Simulation summary

formula & symmetry & case & theory & result \\
\hline
B3BeNaO6 & Pna2_1 & CB electrons & r²SCAN + SOC & peak relaxation-time-normalized power factor at 300 K 3.3 ×10¹⁰ W/(m K² s); peak relaxation-time-normalized power factor at 600 K 9.2 ×10¹⁰ W/(m K² s); peak relaxation-time-normalized power factor at 900 K 16 ×10¹⁰ W/(m K² s) \\
F7PSr & P-1 & CB electrons & r²SCAN + SOC & peak relaxation-time-normalized power factor at 300 K 3.3 ×10¹⁰ W/(m K² s); peak relaxation-time-normalized power factor at 600 K 9.1 ×10¹⁰ W/(m K² s); peak relaxation-time-normalized power factor at 900 K 16 ×10¹⁰ W/(m K² s) \\
Zn3BeTe4 & P-43m & electrons & r²SCAN + SOC & maximum power factor divided by relaxation time at 300 K with a Seebeck coefficient magnitude of at least 100 μV/K 14 ×10¹⁰ W/(m K² s); maximum power factor divided by relaxation time at 600 K with a Seebeck coefficient magnitude of at least 100 μV/K 53 ×10¹⁰ W/(m K² s) \\
InP & - & free holes & r²SCAN + SOC & maximum power factor divided by relaxation time at 300 K with a Seebeck coefficient magnitude of at least 100 μV/K 14 ×10¹⁰ W/(m K² s) \\
Ag2Al2STe3 & C2 & CB electrons & r²SCAN + SOC & maximum power factor divided by relaxation time at 300 K with a Seebeck coefficient magnitude of at least 100 μV/K 1.7 ×10¹⁰ W/(m K² s); maximum power factor divided by relaxation time at 600 K with a Seebeck coefficient magnitude of at least 100 μV/K 4.6 ×10¹⁰ W/(m K² s); maximum power factor divided by relaxation time at 900 K with a Seebeck coefficient magnitude of at least 100 μV/K 13 ×10¹⁰ W/(m K² s) \\
BaYS2F & P4/mmm & electrons & HSE06 + SOC & peak relaxation-time-normalized power factor at 300 K 3.7 ×10¹⁰ W/(m K² s); peak relaxation-time-normalized power factor at 600 K 12 ×10¹⁰ W/(m K² s); peak relaxation-time-normalized power factor at 900 K 24 ×10¹⁰ W/(m K² s) \\
CaMg2Sb2 & P-3m1 & free holes & HSE06 + SOC & maximum power factor divided by relaxation time at 300 K with a Seebeck coefficient magnitude of at least 100 μV/K 3.3 ×10¹⁰ W/(m K² s) \\
BeLiN & P2_1/c & free holes & r²SCAN + SOC & peak relaxation-time-normalized power factor at 300 K 12 ×10¹⁰ W/(m K² s); peak relaxation-time-normalized power factor at 600 K 27 ×10¹⁰ W/(m K² s); peak relaxation-time-normalized power factor at 900 K 41 ×10¹⁰ W/(m K² s) \\